DFT results

| Compound | Symmetry | Method | Remark | Result |
|---|---|---|---|---|
| orthorhombic CrO4Pd | Cmmm, orthorhombic | DFT (r2SCAN) | - | unit cell volume (Z = 2) 119.5 Å³ |
| Mg2Cd3Te5 | I-4m2 | BLYP | - | unit cell volume 739.8 Å³; number of formula units Z 2 |
| rhombohedral La2MoO6Zn | R-3, rhombohedral | DFT (PBE) | - | unit cell volume (hexagonal axes) 390.3 Å³; number of formula units Z 3 |
| Ni2GeSb | P-6m2 | BLYP | - | unit cell volume 68.26 Å³; number of atoms in the cell 4; volume per atom 17.07 Å³ |
| hexagonal BrCl3Zr2 | P-6m2, hexagonal | r²SCAN+rVV10 | - | unit cell volume 267.7 Å³; number of formula units Z 2; volume per atom 22.31 Å³ |
| monoclinic Ba2O9V3 | P21, monoclinic | hybrid DFT (HSE06) | - | unit cell volume 422.7 Å³; number of formula units Z 2 |
| trigonal N3ScVY | P3m1, trigonal | DFT (r2SCAN) | - | unit cell volume (Z = 1) 68.82 Å³ |
| CaPbHfTiO6 | P-42c | PBEsol+U | - | unit cell volume 251.1 Å³; number of atoms in the cell 20; volume per atom 12.56 Å³ |
| orthorhombic AuGa2Tb | Cmcm, orthorhombic | DFT (r2SCAN) | - | unit cell volume (16 atoms) 305.0 Å³; volume per atom 19.06 Å³ |
| orthorhombic AlCuMo3Nb3 | Pmm2, orthorhombic | vdW-DF-C09 | - | unit cell volume 125.4 Å³; number of atoms in the cell 8 |
| monoclinic AuCu3Sn4 | P2/m, monoclinic | SevenNet-l3i5 (machine-learned potential) | - | unit cell volume 163.4 Å³; number of formula units Z 1 |
| orthorhombic CoGe | Pnma, orthorhombic | DFT (r2SCAN) | - | unit cell volume (Z = 4) 104.5 Å³ |
| orthorhombic BeGeP2 | Pna21, orthorhombic | DFT (r2SCAN) | - | unit cell volume 279.5 Å³; number of atoms in the cell 16 |
| body-centered cubic Mo | - | DFT (PBE) | - | unit cell volume (2 atoms) 31.69 Å³; volume per atom 15.85 Å³ |
| orthorhombic NbSi2 | Cmcm, orthorhombic | MACE-MPA-0 (machine-learned potential) | - | unit cell volume (12 atoms) 178.5 Å³ |
| CdInPS | Pmn21 | r²SCAN+rVV10 | - | unit cell volume 202.0 Å³; number of formula units Z 2 |
| tetragonal F2KLi | I-42d, tetragonal | PET-MAD-S 1.6 (machine-learned potential) | - | unit cell volume (16 atoms) 220.4 Å³ |
| Cd3Zn3SSe5 | P3m1 | WC | - | unit cell volume (Z = 1) 293.4 Å³ |
| cubic AsBaO6ScSr | F-43m, cubic | DFT (PBEsol) | - | unit cell volume 489.8 Å³; number of atoms in the cell 40 |
| Ti2Ag | I4/mmm | r²SCAN+D3(BJ) | - | unit cell volume (Z = 2) 100.2 Å³ |
| trigonal LiO6RuU | P-31c, trigonal | DFT (r2SCAN) | - | unit cell volume 204.7 Å³; number of atoms in the cell 18; volume per atom 11.37 Å³ |
| tetragonal Ba2CuF6 | I4/mmm, tetragonal | DFT (LDA) | doubtful | unit cell volume (18 atoms) 245.5 Å³; volume per atom 13.64 Å³ |
| orthorhombic BCoFe | Ima2, orthorhombic | PET-OMat-S (machine-learned potential) | - | unit cell volume 106.5 Å³; number of atoms in the cell 12 |
| tetragonal perovskite O3PbV | - | r²SCANh | - | unit cell volume (Z = 1) 68.10 Å³ |